Calculated properties

Calculations on LaFe3O6 in P3m1 with MACE-MPA-0 (machine-learned potential) (remark: not the ground state; doubtful: it relaxed to a cell whose proportions differ from the given one's by over 8%) yield a unit-cell volume of 130.0 Å³ and a number of formula units Z of 1. With r2SCAN+rVV10, we obtain for CsFe3Te3 in P-3 a unit-cell volume (Z = 2) of 388.1 Å³. Calculations on ZnSnAs2 in Ama2 with r²SCAN yield a unit-cell volume (Z = 8) of 810.2 Å³ and a volume per atom of 25.32 Å³. With MACE-MPA-0 (machine-learned potential), we obtain for Sr2SnTiO6 in I4/m a unit-cell volume (20 atoms) of 258.4 Å³. Calculations on B3 AlP with GGA-PBEsol yield a unit-cell volume (Z = 4) of 163.8 Å³. Calculations on Li6NI2Br in I4/m with r²SCAN yield a unit-cell volume (20 atoms) of 395.6 Å³ and a volume per atom of 19.78 Å³. Calculations on HfO2 in Pca21 with PET-MAD-S 1.6 (machine-learned potential) yield a unit-cell volume of 133.7 Å³ and a number of atoms in the cell of 12. With GGA-PBEsol, we obtain for CrWCN in P3m1 a unit-cell volume of 36.58 Å³ and a number of atoms in the cell of 4. Calculations on NaBiTi2O6 in Imm2 with r²SCAN yield a unit-cell volume (Z = 2) of 231.0 Å³ and a volume per atom of 11.55 Å³. Calculations on CuVF6 in P-1 with r²SCAN yield a unit-cell volume of 96.96 Å³ and a number of atoms in the cell of 8. With r²SCAN, we obtain for LuZnSn2 in P4/nmm a unit-cell volume (Z = 2) of 177.8 Å³ and a volume per atom of 22.23 Å³. Calculations on rock-salt LuN with PET-OMat-S+D3(BJ) (machine-learned potential) yield a unit-cell volume (Z = 4) of 104.7 Å³. With GAM, we obtain for In3Bi3Te2Se4 in P1 a unit-cell volume (12 atoms) of 443.7 Å³ and a volume per atom of 36.97 Å³. With r²SCAN, we obtain for Ta3VC4 in Pm-3m a unit-cell volume (Z = 1) of 85.76 Å³. Calculations on In4LaY in F-43m with WC yield a unit-cell volume of 606.9 Å³ and a number of atoms in the cell of 24. With GGA-PBEsol, we obtain for PdNi3GeSi3 in Pm a unit-cell volume (Z = 1) of 102.9 Å³. Calculations on K2HfTe3 in C2/m with GGA-PBE yield a unit-cell volume (24 atoms) of 864.2 Å³. Calculations on Sr3SiO in Pnma with r2SCAN+rVV10 yield a unit-cell volume (Z = 4) of 506.6 Å³. With r²SCAN, we obtain for BiTi11N11 in P4/nmm a unit-cell volume of 497.3 Å³, a number of formula units Z of 2 and a volume per atom of 10.81 Å³. With GGA-PBE, we obtain for Ba2CaTeO6 in I4/m a unit-cell volume of 306.0 Å³, a number of atoms in the cell of 20 and a volume per atom of 15.30 Å³. Calculations on CaSc2Rh3 in P4/mmm with r²SCAN yield a unit-cell volume of 105.2 Å³, a number of formula units Z of 1 and a volume per atom of 17.53 Å³. With SevenNet-0 (machine-learned potential), we obtain for BaSrSn2F12 in R-3m a unit-cell volume (hexagonal axes, 48 atoms) of 725.8 Å³ and a volume per atom of 15.12 Å³. With r2SCAN+U, we obtain for Mg3IrW4O16 in P2/c a unit-cell volume of 525.1 Å³, a number of atoms in the cell of 48 and a volume per atom of 10.94 Å³. With OFR2, we obtain for ZnZr3N4 in I4/mmm a unit-cell volume of 185.4 Å³, a number of formula units Z of 2 and a volume per atom of 11.59 Å³. Calculations on Ba2SnTeSe5 in Cmc21 with r2SCAN+rVV10 yield a unit-cell volume (Z = 4) of 1119 Å³. With GGA-PBEsol, we obtain for Tm2O2Se in P-3m1 a unit-cell volume (5 atoms) of 82.00 Å³. With HISS, we obtain for Cd3PbSe2Te2 in Fmm2 a unit-cell volume (32 atoms) of 1081 Å³. With r²SCAN, we obtain for SrCaSn6 in R-3m a unit-cell volume (hexagonal axes) of 1383 Å³, a number of atoms in the cell of 48 and a volume per atom of 28.82 Å³. With SevenNet-0 (machine-learned potential), we obtain for CoPtAg2Al4 in P4mm a unit-cell volume (Z = 1) of 121.0 Å³. With r²SCAN, we obtain for TaSbAs in C2/m a unit-cell volume (Z = 4) of 243.2 Å³ and a volume per atom of 20.27 Å³. With PET-OMAD-S (machine-learned potential), we obtain for Ca2Pt3Rh in R-3m a unit-cell volume (hexagonal axes) of 323.6 Å³, a number of atoms in the cell of 18 and a volume per atom of 17.98 Å³. Calculations on Pd10CdNi in C2/m with GGA-PBEsol yield a unit-cell volume of 349.7 Å³ and a number of formula units Z of 2.